First-principles data

| crystal | space group | system | method | remark | result |
|---|---|---|---|---|---|
| In7Bi | I4/mmm | - | DFT (r2SCAN) | - | real part of the dielectric function at 633 nm -39; imaginary permittivity ε″ at 633 nm 20 |
| ScGeBiTe4 | - | sheet | hybrid DFT (HSE06) | - | calculated E_gap 1.26 eV |
| film of CoAl (110) on KBr (110) (rock salt structure) | - | - | r2SCAN+rVV10 | this method failed a lab check: a work of adhesion's change between two substrates | work of interfacial separation per unit area 0.43 J/m^2; interfacial work of adhesion (bounded above by 2γ of the metal) 0.43 J/m^2; contact angle θ 147 deg |
| CsSn2Cl5 | I4/mcm | negative charge carriers (e⁻) | r2SCAN + SOC | - | largest ratio of power factor to scattering time at 300 K 19 ×10¹⁰ W/(m K² s); largest ratio of power factor to scattering time at 600 K 36 ×10¹⁰ W/(m K² s); largest ratio of power factor to scattering time at 900 K 52 ×10¹⁰ W/(m K² s) |